DFT results

| Formula | Symmetry | Theory | Remark | Result |
|---|---|---|---|---|
| Co$_{3}$Ga$_{2}$GeSn | C2/c, no. 15 | SOGGA | another spin order may be lower | total spin moment per formula unit 0.92 μB |
| BiErO$_{3}$ | R3c, no. 161 | r²SCAN+rVV10 | 4f moments left out | magnetic moment 0.00 μB per formula unit |
| GeKNbO$_{5}$ | Pnma, no. 62 | r²SCAN+rVV10 | - | net magnetic moment per f.u. 0.00 μB |
| Zr2Te3I | Pm | r²SCAN+rVV10 | - | net magnetic moment 0.00 μB per formula unit |
| Mo$_{3}$O$_{6}$V | R3, no. 146 | DFT (r2SCAN) | - | magnetic moment 0.00 μB/formula unit |
| KO$_{7}$P$_{2}$Rh | P2$_{1}$/c, no. 14 | r²SCAN+rVV10 | - | net moment 0.00 μB/formula unit |
| CsYCu2OI4 | Pmma | DFT (PBEsol) | - | magnetic moment 0.00 μB per formula unit |
| Cs4Na3CaSbTe3 | P4/nmm | r²SCAN+rVV10 | - | magnetic moment 0.00 μB/formula unit |
| In$_{9}$Ir$_{4}$Nd$_{11}$ | Cmmm, no. 65 | DFT (r2SCAN) | 4f moments left out | total magnetic moment 0.00 μB per formula unit |
| F$_{6}$NiTl | R$\bar{3}$, no. 148 | r²SCAN+rVV10 | - | magnetic moment 0.00 μB per formula unit |
| Mg$_{3}$NiO$_{4}$ | Pm$\bar{3}$m, no. 221 | DFT (r2SCAN) | - | magnetic moment 0.00 μB per formula unit |
| MgMoO$_{6}$Pt | P$\bar{1}$, no. 2 | DFT (r2SCAN) | - | magnetic moment 0.00 μB/formula unit |
| BiLi$_{2}$O$_{6}$Sb | Pnn2, no. 34 | DFT (r2SCAN) | - | magnetic moment per formula unit 0.00 μB |
| L12 Fe$_{3}$Ga | Pm$\bar{3}$m, no. 221 | DFT-LDA | - | net magnetic moment per f.u. 6.96 μB |
| Dy$_{2}$Mn$_{2}$O$_{7}$ | Fd$\bar{3}$m, no. 227 | DFT (r2SCAN) | 4f moments left out | total magnetic moment 6.00 μB/formula unit |
| BaPbSn | P-3m1 | r²SCAN+rVV10 | - | magnetic moment per formula unit 0.00 μB |
| TaNb5Fe2 | I4/mmm | LDA (VWN) | another spin order may be lower | net moment 0.95 μB/formula unit |
| PbSnTe$_{2}$ | P4/nmm, no. 129 | r²SCAN+rVV10 | - | magnetic moment 0.00 μB per formula unit |
| CuN$_{3}$Zr$_{2}$ | P6$_{3}$/mcm, no. 193 | DFT (r2SCAN) | - | net magnetic moment per f.u. 0.00 μB |
| As$_{32}$Be$_{16}$Ge$_{8}$MoSn$_{7}$ | P$\bar{4}$, no. 81 | HSEsol | the magnetic order is undecided | total spin moment per formula unit 2.00 μB |
| B$_{7}$Be$_{3}$N$_{7}$Te$_{3}$ | P$\bar{3}$, no. 147 | DFT (r2SCAN) | - | magnetic moment 0.00 μB/formula unit |
| AlAsFeN | P3m1, no. 156 | DFT (r2SCAN) | not the ground state | total spin moment per formula unit 4.32 μB |
| CaIn$_{4}$La$_{3}$ | P4/mmm, no. 123 | DFT (r2SCAN) | - | net magnetic moment 0.47 μB/formula unit |
| Ba$_{2}$O$_{6}$RuTa | Fm$\bar{3}$m, no. 225 | hybrid DFT (HSE06) | - | magnetic moment per formula unit 1.0 μB |